{"compound": "BaInPt2Sn", "space_group": "P2_1/m, monoclinic", "method": "DFT (r2SCAN)", "plasma frequency [eV]": 3.81, "rms Fermi velocity [×10⁵ m/s]": 4.85, "resistivity times mean free path [×10⁻¹⁶ Ω m²]": 17.6, "lowest plasma frequency [eV]": 3.14, "highest plasma frequency [eV]": 4.57, "resistivity times mean free path along best axis [×10⁻¹⁶ Ω m²]": 12.3}
{"compound": "Cr5FeNb6", "space_group": "Immm, orthorhombic", "method": "DFT (r2SCAN)", "plasma frequency [eV]": 5.33, "rms Fermi velocity [×10⁵ m/s]": 4.78, "resistivity times mean free path [×10⁻¹⁶ Ω m²]": 9.32, "lowest plasma frequency [eV]": 5.04, "highest plasma frequency [eV]": 5.84, "resistivity times mean free path along best axis [×10⁻¹⁶ Ω m²]": 7.70}
{"compound": "ScCoRuAl", "space_group": "F-43m", "method": "DFT (r2SCAN)", "plasma frequency [eV]": 3.53, "rms Fermi velocity [×10⁵ m/s]": 2.72, "resistivity times mean free path [×10⁻¹⁶ Ω m²]": 11.5}
{"compound": "Ti6V7", "space_group": "R-3m", "method": "DFT (r2SCAN)", "plasma frequency [eV]": 2.32, "rms Fermi velocity [×10⁵ m/s]": 1.38, "resistivity times mean free path [×10⁻¹⁶ Ω m²]": 13.6, "lowest plasma frequency [eV]": 1.59, "highest plasma frequency [eV]": 2.61, "resistivity times mean free path along best axis [×10⁻¹⁶ Ω m²]": 11.2}